First-principles data

r²SCAN run on CdCuAg4 (space group C2/m) (remark: without LO-TO splitting) finished: highest Γ-point phonon frequency = 175 1/cm
r²SCAN run on Sc2Cd (space group P63/mmc) (remark: without LO-TO splitting) finished: highest Γ-point phonon frequency = 257 1/cm
PET-OMat-S+D3(BJ) (machine-learned potential) run on Na2PtI6 (space group R-3) (remark: without LO-TO splitting) finished: highest Γ-point phonon frequency = 174 1/cm
r2SCAN+rVV10 run on MoVTe4 (space group P-6m2) (remark: without LO-TO splitting) finished: highest Γ-point phonon frequency = 306 1/cm
PET-OMAD-S (machine-learned potential) run on MgCdSSe (space group Pmm2) (remark: without LO-TO splitting) finished: highest Γ-point phonon frequency = 331 1/cm
r²SCAN run on La2Ti2O5S2 (space group I4/mmm) (remark: has imaginary modes; without LO-TO splitting) finished: highest Γ-point phonon frequency = 886 1/cm
r2SCAN+rVV10 run on As2Te2S (space group P-1) (remark: without LO-TO splitting) finished: highest Γ-point phonon frequency = 363 1/cm
r2SCAN+rVV10 run on PdAuF6 (space group P-1) (remark: without LO-TO splitting) finished: highest Γ-point phonon frequency = 589 1/cm